Sb4SeSTe4 (space group Pm)
functional: PET-MAD-S 1.6 (machine-learned potential)
unit cell volume: 322.8 Å³
number of formula units Z: 1

orthorhombic BaPtNiAl$_5$ (space group Imm2)
functional: DFT-PBEsol
unit cell volume (16 atoms): 300.0 Å³

orthorhombic Nb$_2$Rh (space group Fmmm)
functional: PET-OMat-S (machine-learned potential)
volume of the unit cell (Z = 4): 202.0 Å³

triclinic C$_{14}$H$_{12}$N$_2$S$_4$ (space group P-1)
functional: r²SCAN+D4
volume of the unit cell: 352.0 Å³
number of formula units Z: 1

trigonal In$_2$Al$_2$AsP$_3$ (space group P3m1)
functional: LAK
unit cell volume (8 atoms): 194.5 Å³
volume per atom: 24.31 Å³

BaPdSb (space group P63/mmc)
functional: DFT-r2SCAN
volume of the conventional unit cell: 181.1 Å³
number of atoms in the cell: 6

InGaSSe (space group R3m)
functional: CHGNet 0.3.0+D3(BJ) (machine-learned potential)
volume of the unit cell (hexagonal axes, 24 atoms): 589.5 Å³

In2Ga3AlP2As4 (space group P1)
functional: DFT-r2SCAN
volume of the unit cell: 283.5 Å³
number of atoms in the cell: 12

rock-salt EuTe (space group Fm-3m)
functional: BLYP
unit cell volume: 301.9 Å³
number of atoms in the cell: 8
volume per atom: 37.74 Å³

trigonal BaSn$_2$Te$_3$ (space group P-3m1)
functional: DFT-r2SCAN
conventional cell volume (12 atoms): 435.1 Å³

trigonal Y$_3$RhAg$_2$ (space group P-3m1)
functional: DFT-r2SCAN
unit cell volume (Z = 1): 134.3 Å³

hexagonal Cu$_2$ZrSn (space group P6$_3$/mmc)
functional: DFT-r2SCAN
cell volume (Z = 2): 134.7 Å³
volume per atom: 16.84 Å³